DFT results

Crystal & Space group & Case & Theory & Remark & Result \\
\hline
orthorhombic WSr$_{3}$N$_{4}$ & Pmn2$_{1}$ & tungsten-on-strontium antisite, site 4b at 0.24 0.33 0.5 & r2SCAN with HSE06 band edges & - & transition level above valence band (+1/0) 2.73 eV; transition level below conduction band (+1/0) 0.40 eV \\
monoclinic Ca$_{2}$(C$_{2}$O$_{4}$)Cl$_{2}$·2H$_{2}$O & C2/m & fluorine substitutional on oxygen, site 4h at 0 0.19 0.5 & r2SCAN with HSE06 band edges & - & transition level above valence band (+1/-1) 3.14 eV; transition level below conduction band (+1/-1) 2.12 eV \\
tetragonal Rb$_{5}$LiO$_{2}$Te & P4/mmm & N$_{Te}$ & r2SCAN+rVV10 with HSE06 band edges & further charges may be stable & transition level above valence band (+1/0) 0.87 eV; transition level below conduction band (+1/0) 1.08 eV \\
I-WCu$_{2}$S$_{4}$ & I-42m & tantalum substitutional on tungsten & HSE06 hybrid DFT & - & transition level above valence band (0/-1) 0.47 eV; transition level below conduction band (0/-1) 1.86 eV \\